Simulation summary

formula; symmetry; case; theory; result
orthorhombic USSe; Pnma; +1.5% [100] uniaxial strain, lateral dimensions fixed; DFT-PBEsol; "mean distance to the nearest neighbour 2.792 Å; shortest distance from Se to its first shell of neighbours 2.996 Å; longest distance from Se to its first shell of neighbours 3.576 Å"
Ni2GaGe2; Pmmn; (100) surface, 6.0 Å film; DFT-r2SCAN; "mean distance to the nearest neighbour 2.404 Å; distance between the film's outermost nuclei 4.455 Å; shortest distance between two atoms 2.291 Å"